DFT results

Co1 Pd4 Pt1 [No. 12]
functional: r²SCAN+SOC
Co orbital moment for magnetization along the b axis: 0.082 μB

FeNi7 [Fm-3m]
functional: GGA-PBEsol
majority-spin plasma energy: 5.2 eV
majority-spin electronic density of states N_↑(EF): 0.16 per eV per atom
electron-phonon coupling strength in the majority-spin channel: 0.058
majority-spin transport electron-phonon coupling constant: 0.058
spin-resolved plasma frequency (minority channel): 3.2 eV
Fermi-level DOS of minority-spin electrons: 1.04 per eV per atom

C21H28Cl6O3 [No. 1]
functional: r²SCAN+rVV10
VB1–VB2 splitting: 0.71 eV

Br6 I1 K2 Na1 [No. 2]
functional: r²SCAN+rVV10
Vzz(K): -1.03 ×10²¹ V/m²
EFG asymmetry parameter η at the K site: 0.54
K quadrupolar coupling magnitude: 1.50 MHz
highest zero-field quadrupole resonance frequency of the K nuclei: 0.783 MHz
Vzz(Na): 0.75 ×10²¹ V/m²
EFG asymmetry parameter η at the Na site: 0.38

Cu1 F8 K1 Li2 [No. 2]
functional: HSE
computed minimum direct band gap: 1.78 eV

ZnTlAsSe [R3m]
functional: optB88-vdW
lowest zone-centre optic mode frequency (negative when imaginary): 48.30 cm^-1

Ni3 Si4 Ti2 [No. 64]
functional: r²SCAN+rVV10
enthalpy of formation: -0.73 eV atom⁻¹

Te4 Zr1 [No. 124]
functional: HSE
computed energy gap including spin-orbit interaction: 0.00 eV

MnP-type IrSi [Pnma]
functional: r²SCAN
occupation n_5d per Ir atom: 8.1
band center ε_5d − EF of occupied Ir states: -3.51 eV
occupation n_3p per Si atom: 2.7
band center ε_3p − EF of occupied Si states: -4.77 eV

amorphous Si0.56Ge0.23Na0.21O1.69
functional: r²SCAN+rVV10
remark: a learned potential made the glass
mean Born effective charge of germanium: 3.19 e
mean Born effective charge of sodium: 1.09 e
mean Born effective charge of oxygen: -1.61 e
mean Born effective charge of silicon: 3.15 e

Cl8 Cu2 Mn1 Pb1 [No. 2]
functional: HSE
computed band-gap energy: 0.25 eV

Fe2 Pt1 Ti1 [No. 123]
functional: r²SCAN+SOC
orbital moment per Pt atom (M ∥ c): 0.045 μB
Pt orbital magnetic moment (spin quantization axis along a): 0.042 μB

Ir2 Mg1 Nb1 [No. 123]
functional: r²SCAN
B0: 175 GPa

Br6 In1 K2 Na1 [No. 14]
functional: HSE
computed minimum direct band gap: 3.90 eV
computed energy gap including spin-orbit interaction: 3.72 eV
computed lowest direct bandgap including spin-orbit interaction: 3.73 eV

Ti2Ni2RhIrGa2 [P-4m2]
functional: r²SCAN
Vzz(Ga): 0.28 ×10²¹ V/m²
Ga quadrupolar coupling magnitude: 1.14 MHz
highest zero-field quadrupole resonance frequency of the Ga nuclei: 0.571 MHz

tetragonal CdSiAs2(110)/cubic CuBr(110) heterojunction
functional: HSE
remark: this method missed its lab check
VBO (film − the substrate): 0.23 eV
CBO (film − the substrate): -0.49 eV

Sr2AuN [R-3m]
functional: r²SCAN
√⟨u_c²⟩ of Sr at 298 K: 0.135 Å
rms vibrational amplitude of strontium in a direction perpendicular to c at 298 K: 0.100 Å
√⟨u_c²⟩ of Au at 298 K: 0.109 Å
rms vibrational amplitude of gold in a direction perpendicular to c at 298 K: 0.270 Å
√⟨u_c²⟩ of N at 298 K: 0.133 Å
rms vibrational amplitude of nitrogen in a direction perpendicular to c at 298 K: 0.099 Å

F6 Hg4 O1 [No. 186]
functional: r²SCAN
electron Fröhlich parameter αe: 1.65
electron polaron stabilization energy: 57 meV
electron polaron mass: 0.31 m_e
valence-band Fröhlich constant: 5.87
effective LO phonon energy ħω_LO: 34 meV

GdRh2 [Fd-3m], (111) surface
functional: r²SCAN
surface formation energy: 1.87 J m-2

Bi1 Ca2 Hg1 N1 [No. 123]
functional: GGA-PBEsol
enthalpy of formation: -0.62 eV atom⁻¹

bixbyite indium(III) oxide, native O interstitial, in the growth environment that most promotes this defect
functional: r²SCAN with HSE06 band edges
formation energy E_f of the defect with charge +2 for a Fermi level at the top of the valence band: 1.47 eV
formation energy E_f of the defect with charge +1 for a Fermi level at the top of the valence band: 1.86 eV
formation energy E_f of the defect with charge 0 for a Fermi level at the top of the valence band: 2.86 eV
formation energy E_f of the defect with charge -1 for a Fermi level at the top of the valence band: 5.39 eV
formation energy E_f of the defect with charge -2 for a Fermi level at the top of the valence band: 7.59 eV

GaAlAsP [R3m], at 300 K
functional: r²SCAN
upper cut-off frequency enclosing 50% of the integrated spectral thermal conductivity κ(ω): 67 cm^-1
upper cut-off frequency enclosing 90% of the integrated spectral thermal conductivity κ(ω): 126 cm^-1

Cl2 O11 Pu2 Te4 [No. 2]
functional: r²SCAN+U
abs(m_spin) on Pu (SOC): 3.34 μB

V2AlC on 4H-SiC(0001)
functional: r²SCAN
interface energy: 0.42 J m-2